r²SCAN+rVV10 run on GaC₄N₂H₄Cl₃ (No. 15) finished: magnitude of e²qQ/h at the N site = 3.42 MHz, highest N NQR frequency = 2.94 MHz